PBE run on Ge5Sn [I-4m2] finished: unit cell volume = 314.9 Å³, number of formula units Z = 2, volume per atom = 26.24 Å³
PET-OMAD-S (machine-learned potential) run on tetragonal TiIn [P4/mmm] finished: cell volume V = 36.90 Å³, number of formula units Z = 1
r2SCAN run on orthorhombic RhPtGa [Pnma] finished: volume of the unit cell (12 atoms) = 171.5 Å³, volume per atom = 14.29 Å³
vdW-DF3-opt1 run on cubic MgHfIrAl [F-43m] finished: unit-cell volume = 259.8 Å³, number of formula units Z = 4, volume per atom = 16.24 Å³
PBEsol run on orthorhombic In3Al4As6Sb [Imm2] finished: cell volume V (28 atoms) = 725.3 Å³, volume per atom = 25.90 Å³
r²SCAN+rVV10 run on monoclinic CaAlGeN3 [Cc] finished: unit-cell volume (Z = 4) = 299.3 Å³
r²SCAN+rVV10 run on monoclinic sodium cadmium sulfate [C2/c] finished: cell volume = 630.8 Å³, number of formula units Z = 4
r²SCAN+rVV10 run on cubic K3TaPo4 [I-43m] finished: cell volume V (16 atoms) = 639.4 Å³
rVV10 run on monoclinic Cs2Hg3I8 [Cm] finished: volume of the conventional unit cell = 1171 Å³, number of atoms in the cell = 26
r2SCAN run on rhombohedral CaCu4P2 [R-3m] finished: cell volume (hexagonal axes) = 309.1 Å³, number of atoms in the cell = 21
r²SCAN+rVV10 run on monoclinic Ra3AsI3 [C2] finished: volume of the conventional unit cell = 1181 Å³, number of formula units Z = 4
PET-OMAD-S (machine-learned potential) run on cubic tungstic oxide finished: volume of the conventional unit cell (Z = 1) = 55.13 Å³
PBEsol run on orthorhombic Al5Sb3Se3 [Pmm2] finished: cell volume V (11 atoms) = 309.4 Å³
r2SCAN run on orthorhombic HfCu6Al [Pmm2] finished: volume of the conventional unit cell = 104.0 Å³, number of formula units Z = 1, volume per atom = 13.00 Å³
HSE06 run on tetragonal CuAgIn12Bi2 [I4/mmm] finished: volume of the unit cell = 824.6 Å³, number of atoms in the cell = 32
PBE run on tetragonal TaVOs4Ga2 [P4/mmm] finished: conventional cell volume = 116.5 Å³, number of atoms in the cell = 8, volume per atom = 14.56 Å³
HSE06 run on melilite-type dibarium magnesium disilicate finished: conventional cell volume = 366.0 Å³, number of atoms in the cell = 24
PET-OMAD-S (machine-learned potential) run on tetragonal YNbO4 [I41/a] finished: unit cell volume = 291.5 Å³, number of atoms in the cell = 24, volume per atom = 12.14 Å³
MACE-MPA-0 (machine-learned potential) run on Li3PO4 [I-42m] finished: volume of the conventional unit cell = 162.3 Å³, number of atoms in the cell = 16
SevenNet-0 (machine-learned potential) run on tetragonal Sr2PbTiO6 [I4/m] finished: volume of the unit cell (Z = 2) = 273.1 Å³
r²SCAN+rVV10 run on monoclinic SrPbSCl2 [P2/m] finished: unit cell volume (Z = 2) = 292.3 Å³
r2SCAN run on hexagonal Zr5ZnPb3 [P6_3/mcm] finished: volume of the unit cell (Z = 2) = 396.5 Å³
r2SCAN run on tetragonal Sc4Ni3Cu [P4/mmm] finished: conventional cell volume (8 atoms) = 127.3 Å³
r²SCAN+U run on monoclinic Cu3VO3 [P2_1] finished: unit cell volume (Z = 2) = 175.0 Å³
r2SCAN run on trigonal SrCa3N2I2 [P3m1] finished: volume of the conventional unit cell = 190.2 Å³, number of formula units Z = 1, volume per atom = 23.77 Å³
PBE run on monoclinic AgAlSSe [Cc] finished: unit-cell volume (16 atoms) = 373.6 Å³
r²SCAN+rVV10 run on orthorhombic NbVO5 [Cmcm] finished: cell volume V (28 atoms) = 333.8 Å³, volume per atom = 11.92 Å³
r2SCAN run on Fe2CuAl [I4/mmm] finished: unit-cell volume (8 atoms) = 97.20 Å³
r2SCAN run on tetragonal HfFeAl5 [P4/mmm] finished: unit cell volume = 110.8 Å³, number of atoms in the cell = 7, volume per atom = 15.82 Å³
r²SCAN+rVV10 run on cubic Cs2TlYCl6 [Fm-3m] finished: unit cell volume (40 atoms) = 1420 Å³
r²SCAN+SOC run on orthorhombic K2PtP2 [Cmcm] finished: unit cell volume (Z = 4) = 528.6 Å³
PBEsol run on antifluorite Rb2Se [Fm-3m] finished: cell volume V (Z = 4) = 503.9 Å³, volume per atom = 41.99 Å³